Calculated properties

Sn (110) [I41/amd] on Rb2P3 (111) [Fmmm]; r²SCAN+rVV10 with HSE06 band edges (remark: this method failed a lab check: a barrier's change between two metals on one substrate); n-type barrier height: 1.10 eV; p-type barrier height: 0.258 eV
hexagonal BaGe3O4 (P-62c); r2SCAN; modulus of elasticity in shear: 24 GPa; elastic modulus: 62 GPa
trigonal TiNbInC (P-3m1); r²SCAN+SOC; formation energy from the elements: -0.7 eV/atom
tetragonal Y2ZnAl2 (P4/mbm); r2SCAN; atomic volume: 22 Å^3/atom
orthorhombic Ca4Ag3Al (Pmm2); r2SCAN; spectral width of the indefinite-permittivity range: 0.00 eV; average interband ε₂ between 800 and 2500 nm: 33
orthorhombic MgHf4N5 (Immm); r2SCAN; bulk modulus K: 255 GPa
tetragonal CaNiAl6(001) surface (P4/mmm), terminated by half a layer of Ca over Al; r2SCAN; out-of-plane displacement of outer calcium atoms (positive away from the slab centre): -0.39 Å
monoclinic B4C (Cm), electrons in the conduction band; r²SCAN + SOC; 300 K Seebeck coefficient when doped to 1e+18 carriers per cubic centimeter: -598 uV/K; 300 K Seebeck coefficient when doped to 1e+19 carriers per cubic centimeter: -400 uV/K; 300 K Seebeck coefficient when doped to 1e+20 carriers per cubic centimeter: -212 uV/K; 300 K Seebeck coefficient when doped to 1e+21 carriers per cubic centimeter: -73 uV/K
hexagonal Ba6AmCl2F12 (P-6); r2SCAN; E above hull: 6 meV per atom; cohesive energy of the solid: 5.28 eV/atom; mass density: 5.67 g/cc; heat of formation with spin-orbit effects included: -3.955 eV/atom
tetragonal La2YS3 (I4/mmm); r2SCAN; reflectance (λ = 450 nm): 19 %; reflectance (λ = 550 nm): 40 %; reflectance (λ = 633 nm): 69 %; reflectance (λ = 650 nm): 72 %
tetragonal TlRa2BiO6 (I4/m); r2SCAN; formation energy from the elements: -1.8 eV/atom
monoclinic ordered Sr0.2Ca0.8S (C2/m), T = 300 K; r2SCAN; κ_lat: 9.1 W/m·K; lattice contribution to thermal conductivity in the isotopically pure limit: 9.4 W/m·K; polycrystalline lattice thermal conductivity (100 nm grain size): 5.9 W/m·K; lattice thermal diffusivity: 5.7 mm²/s; isochoric volumetric heat capacity: 1.60 MJ/(m³ K); heat-capacity-weighted anharmonic linewidth-to-frequency ratio in percent: 0.78
monoclinic Rb2PuI2Br4 (C2/m); r²SCAN+rVV10; E above hull: 34 meV per atom; cohesive energy of the solid: 3.27 eV/atom; mass density: 4.77 g/cc; heat of formation with spin-orbit effects included: -1.704 eV/atom
tetragonal CePd2Si2 (I4/mmm), dilute Ni dopant; r2SCAN (remark: it replaces Pd); dissolution energy at saturation: 0.21 eV; misfit volume ΔV: -5.5 Å³ per solute atom
C20H28F2O4 (P21/c); DD-r²SCANH; calculated min. direct gap: 7.225 eV
monoclinic Cd2HgZnSe4 (Cm); HSE06; min. optical phonon freq. at Γ (imag. as negative): 29.20 cm^-1
ThS2 (001) [Pnma] on top of CaWO4 (112) [I41/a]; r²SCAN+rVV10; separation work: 1.07 J m⁻²; shortest distance across the interface: 2.25 Å; interface dipole (ID): 0.275 eV
rhombohedral CsNaV2Cl8 (R-3); HSE06; calculated energy band gap: 3.5 eV
La4NbZrO10 (Amm2); LDA; density of states within about 0.4 eV of the Fermi energy: 0.389 states/eV per atom
4H-SnS2, self-trapped hole (STH); r²SCAN+rVV10; trapping energy: 0.01 eV; level energy relative to the VBM (E − E_VBM): 0.50 eV; lattice distortion energy: 0.49 eV
beta-Ti3Au (Pm-3n); PBEsol; modulus of elasticity in shear: 79.4 GPa; elastic modulus: 203 GPa
MgI2 (0001) [P-3m1] on top of GaAs (111)B [F-43m]; r²SCAN+rVV10; separation work: 0.239 J m⁻²; shortest distance across the interface: 2.90 Å; interface dipole (ID): -0.904 eV
monoclinic BaNi(SO4)2 (C2/m); r²SCAN+U and HSE06; high-frequency relative permittivity: 2.64; ionic permittivity: 5.18; refractive index: 1.62; birefringence magnitude: 0.042; reflectivity below the band gap: 0.057; αe: 13.8 Å³ per formula unit
Rh2ZrSi (Cmcm); r2SCAN; modulus of elasticity in shear: 74.9 GPa; elastic modulus: 201 GPa; negative ratio of transverse to axial strain: 0.34; mass density: 8.80 g/cc; incompressibility K: 210 GPa; universal elastic anisotropy index: 1.5
monoclinic CsRbTcO4 (P21/m); HSE06; max. abs. magnetic moment per Tc atom (within atomic spheres): 0.42 μ_B
SrPtAl2Si (I4mm); r2SCAN; calculated energy band gap: 0.0 eV
rhombohedral CuHPO4(11-20) surface (R-3), terminated by O over PO, O and H, from the bulk band edges; r2SCAN; valence band maximum below the vacuum level: 9.1 eV
monoclinic Co2Ni (C2/m); PBEsol+DMFT; largest paramagnetic-state d-shell local moment at long times: 1.032 μ_B; highest instantaneous on-site magnetic moment of the d electrons: 1.679 μ_B; effective mass enhancement: 2.553
rhombohedral Rb2Ti(IO3)6 (R-3), T = 600 K; r2SCAN; κ_lat: 0.91 W/m·K; lattice contribution to thermal conductivity in the isotopically pure limit: 0.92 W/m·K; polycrystalline lattice thermal conductivity (100 nm grain size): 0.88 W/m·K; lattice thermal diffusivity: 0.38 mm²/s; isochoric volumetric heat capacity: 2.38 MJ/(m³ K); heat-capacity-weighted anharmonic linewidth-to-frequency ratio in percent: 7.3
monoclinic ordered Sr0.2Ca0.8O (C2/m); r2SCAN; average atomic basin volume of strontium from Bader analysis: 16.0 Å³; average atomic basin volume of calcium from Bader analysis: 11.9 Å³; average atomic basin volume of oxygen from Bader analysis: 16.2 Å³
orthorhombic Ca3Zn4Si4(100) surface (Immm), terminated by Ca3Zn4Si4 over Ca3Zn4Si4; r2SCAN; surface energy σ: 1.2 J m⁻²
tetragonal TiRh5Ga4 (P4/mmm); r2SCAN; average Ti Bader charge: 1.48 e; average Rh Bader charge: -0.82 e; average Ga Bader charge: 0.65 e